First-principles data

OsOF3 (Cmcm) by r2SCAN+D3(BJ)-ATM -> unit cell volume 233.2 Å³, number of atoms in the cell 20
MgAg2SiS4 (Fmm2) by PET-MAD-S 1.6 (machine-learned potential) -> unit cell volume 694.2 Å³, number of atoms in the cell 32, volume per atom 21.70 Å³
Cu7Al2O10 (P-1) by r2SCAN+U+rVV10 -> cell volume 383.4 Å³, number of atoms in the cell 38, volume per atom 10.09 Å³
thallium platinum bromide (Tl2PtBr4) (P4/mmm) by rev-vdW-DF2 -> unit cell volume (Z = 1) 237.5 Å³, volume per atom 33.93 Å³